DFT results

MnVWO6 in P-1 by r2SCAN+U -> net moment 0.00 μB/formula unit
MgCd3Cl8 in R-3m by r2SCAN+rVV10 -> net moment 0.00 μB/formula unit
Hf(SeO3)2 (hafnium selenite) in P-3 by PBE -> net moment 0.00 μB/formula unit
Mg2Nb3W5 in P21/m by r2SCAN -> total magnetic moment per formula unit 0.00 μB
Co2Mn3O8 in C2/m by r2SCAN+U -> total spin moment per formula unit 3.00 μB
Mn3V3Si2 in Pn-3m by PBEsol (remark: doubtful; another spin order may be lower) -> net moment 1.88 μB/formula unit
GdGa2AlO6 in R3 by PBEsol (remark: another spin order may be lower) -> total magnetic moment 7.0 μB/formula unit
CaGeSCl in P-3m1 by r2SCAN -> total magnetic moment 0.00 μB/formula unit
Zr3CrIn2C2 in P3m1 by r2SCAN+rVV10 (remark: another spin order may be lower) -> total magnetic moment per formula unit 2.02 μB
Sc5IrIn4 in P4/mmm by PBEsol -> net moment 0.42 μB/formula unit
GdFe3(BO3)4 in R32 by revPBE+D3 (remark: D3 may have made this false; in its own antiferromagnetic order) -> magnetic moment 0.00 μB per formula unit
ZrTaCo3Ni in R3m by BEEF-vdW (remark: another spin order may be lower) -> net moment 0.79 μB/formula unit
Zr2W3Al in Amm2 by r2SCAN -> net moment 0.00 μB/formula unit
Cu5Co3 in P-6m2 by AM05 (remark: another spin order may be lower) -> magnetic moment per formula unit 4.90 μB
Tl4Nb2S11 in C2 by r2SCAN -> magnetic moment per formula unit 0.00 μB
Ca2MnO4 (dicalcium manganate) in Pbam by r2SCAN+U -> net magnetisation 0.00 μB per formula unit
Ga3AsS3 in R3m by r2SCANh -> total magnetic moment 0.00 μB/formula unit
CrTiSi3C5 in P3m1 by PBEsol (remark: another spin order may be lower) -> magnetic moment 2.0 μB per formula unit
LuInO3 in P63cm by HSE06 -> total spin moment 0.00 μB/formula unit
NaTiSe2 in I-4m2 by r2SCAN (remark: another spin order may be lower) -> total magnetic moment per formula unit 1.0 μB
ThHfSi in I4/mmm by r2SCAN (remark: the magnetic order is undecided) -> total magnetic moment per formula unit 0.43 μB
MnHPO4 in C2/c by r2SCAN+U -> magnetic moment 0.00 μB/formula unit
VTaO4 in Cmmm by r2SCAN (remark: other calculations of this phase find no net moment) -> total spin moment per formula unit 2.00 μB
CaAl2SiS6 in P1 by r2SCAN -> total spin moment 0.00 μB/formula unit